[r2SCAN meta-GGA] monoclinic Cu2HfTeS2 (C2/m, No. 12): convex hull distance ΔE_hull = 80 meV atom⁻¹, cohesive energy per atom = 4.58 eV/atom, crystal density = 6.16 g cm⁻³, ΔH_f (incl. SOC) = -0.854 eV/atom
[r2SCAN meta-GGA] monoclinic Al3Cm3Si3O12N2 (C2, No. 5): convex hull distance ΔE_hull = 4 meV atom⁻¹, cohesive energy per atom = 6.53 eV/atom, crystal density = 7.04 g cm⁻³, net magnetisation = 7 μB per formula unit, ΔH_f (incl. SOC) = -3.054 eV/atom
[r2SCAN+rVV10] hexagonal Rb3NbBr8 (P63mc, No. 186): convex hull distance ΔE_hull = 40 meV atom⁻¹, cohesive energy per atom = 3.24 eV/atom, crystal density = 4.00 g cm⁻³
[r2SCAN+U] monoclinic K3BiPu2O9 (C2, No. 5): convex hull distance ΔE_hull = 38 meV atom⁻¹, crystal density = 6.49 g cm⁻³
[r2SCAN+rVV10] orthorhombic RaNpS3 (Pnma, No. 62): convex hull distance ΔE_hull = 0.0 meV atom⁻¹, cohesive energy per atom = 5.29 eV/atom, crystal density = 6.52 g cm⁻³, ΔH_f (incl. SOC) = -2.120 eV/atom
[r2SCAN meta-GGA] tetragonal NaLuMo2O8 (I-4, No. 82): convex hull distance ΔE_hull = 0.0 meV atom⁻¹, cohesive energy per atom = 5.88 eV/atom, crystal density = 5.85 g cm⁻³
[r2SCAN+rVV10] rhombohedral TlAgSr2Br6 (R3, No. 146): convex hull distance ΔE_hull = 81 meV atom⁻¹, cohesive energy per atom = 3.49 eV/atom, crystal density = 4.60 g cm⁻³, ΔH_f (incl. SOC) = -1.644 eV/atom
[r2SCAN+rVV10] half-Heusler LiMgBi: convex hull distance ΔE_hull = 0.0 meV atom⁻¹, cohesive energy per atom = 2.52 eV/atom, crystal density = 5.19 g cm⁻³, ΔH_f (incl. SOC) = -0.501 eV/atom
[r2SCAN meta-GGA] orthorhombic RbFe2S3 (Cmcm, No. 63): convex hull distance ΔE_hull = 0.0 meV atom⁻¹, cohesive energy per atom = 4.09 eV/atom, crystal density = 3.35 g cm⁻³
[r2SCAN meta-GGA] rhombohedral MgZn2IrO6 (R3, No. 146): convex hull distance ΔE_hull = 53 meV atom⁻¹, cohesive energy per atom = 4.39 eV/atom, crystal density = 7.02 g cm⁻³, ΔH_f (incl. SOC) = -1.516 eV/atom
[r2SCAN meta-GGA] monoclinic Ag2ZrSe2S (C2/m, No. 12): convex hull distance ΔE_hull = 61 meV atom⁻¹, cohesive energy per atom = 4.09 eV/atom, crystal density = 5.85 g cm⁻³
[r2SCAN+rVV10] tetragonal Cu2CrS4 (P-42m, No. 111): convex hull distance ΔE_hull = 153 meV atom⁻¹, cohesive energy per atom = 3.90 eV/atom, crystal density = 3.67 g cm⁻³